DFT results

According to r2SCAN, rhombohedral AuNi3Sb8 (R-3, rhombohedral) has a unit cell volume (hexagonal axes, 36 atoms) of 778.0 Å³ and a volume per atom of 21.61 Å³.
At the PBE level, CaPtF6 (R-3) shows a unit cell volume (hexagonal axes) of 391.6 Å³ and a number of formula units Z of 3.
According to PBEsol, Pd5PbP (P4/mmm) has a unit cell volume of 110.5 Å³, a number of formula units Z of 1 and a volume per atom of 15.79 Å³.
According to r²SCAN+rVV10, orthorhombic TiWTe4 (Cmm2, orthorhombic) has a unit cell volume (Z = 2) of 323.6 Å³.
At the CHGNet 0.3.0 (machine-learned potential) level, 14H-SiC (P3m1) shows a unit cell volume of 293.9 Å³, a number of atoms in the cell of 28 and a volume per atom of 10.50 Å³.
At the r2SCAN level, orthorhombic Mn4KAsS3 (Cmcm, orthorhombic) shows a unit cell volume of 918.7 Å³ and a number of atoms in the cell of 36.
At the SevenNet-0 (machine-learned potential) level, orthorhombic MoIrO5 (Amm2, orthorhombic) shows a unit cell volume (Z = 2) of 192.3 Å³.
At the r2SCAN level, tetragonal beryllium imide (BeNH) (P4/nmm, tetragonal) shows a unit cell volume of 44.04 Å³, a number of atoms in the cell of 6 and a volume per atom of 7.340 Å³.
According to PBE+D3(BJ), hexagonal HgGeN2 (P-6m2, hexagonal) has a unit cell volume of 64.90 Å³ and a number of atoms in the cell of 4.
At the r2SCAN level, orthorhombic Cr3VB2 (Fmm2, orthorhombic) shows a unit cell volume of 228.6 Å³ and a number of formula units Z of 4.
According to r2SCAN, tetragonal WCs2Se4 (I41/a, tetragonal) has a unit cell volume (28 atoms) of 1601 Å³ and a volume per atom of 57.19 Å³.
According to LDA, monoclinic CdMg2C3N6 (C2/m, monoclinic) has a unit cell volume (24 atoms) of 270.7 Å³.
At the r2SCAN level, CuScO2 (R-3m) shows a unit cell volume (hexagonal axes) of 129.9 Å³, a number of formula units Z of 3 and a volume per atom of 10.82 Å³.
According to PBE, orthorhombic BiCuK2 (Cmcm, orthorhombic) has a unit cell volume of 564.0 Å³, a number of atoms in the cell of 16 and a volume per atom of 35.25 Å³.
At the r2SCAN level, tetragonal RhFeBaAs2 (I-4m2, tetragonal) shows a unit cell volume of 214.4 Å³ and a number of formula units Z of 2.
At the PET-OMat-S (machine-learned potential) level, monoclinic CuAgNi4Sb2 (Pm, monoclinic) shows a unit cell volume of 115.4 Å³ and a number of atoms in the cell of 8.
At the r2SCAN level, rhombohedral RhCsS2 (R3m, rhombohedral) shows a unit cell volume (hexagonal axes, Z = 3) of 270.5 Å³ and a volume per atom of 22.54 Å³.
At the r2SCAN level, trigonal WCo3N5 (P3m1, trigonal) shows a unit cell volume (27 atoms) of 280.3 Å³.
At the r2SCAN level, trigonal PuPd2O6 (P-31m, trigonal) shows a unit cell volume of 109.8 Å³ and a number of atoms in the cell of 9.
According to PBEsol, tetragonal ZnScMg2 (I4/mmm, tetragonal) has a unit cell volume (Z = 4) of 317.1 Å³.
At the r2SCAN level, tetragonal ZnMgS2 (P-4m2, tetragonal) shows a unit cell volume (4 atoms) of 84.36 Å³.
At the PET-OMat-S (machine-learned potential) level, monoclinic Mg5AsP7 (Cm, monoclinic) shows a unit cell volume (26 atoms) of 490.4 Å³.
At the HSE06 level, monoclinic MgNd2GeO6 (P21/c, monoclinic) shows a unit cell volume (20 atoms) of 229.8 Å³.
At the r2SCAN level, Ti3V2Mo (Cmmm) (remark: not the ground state; doubtful) shows a unit cell volume (Z = 2) of 184.7 Å³.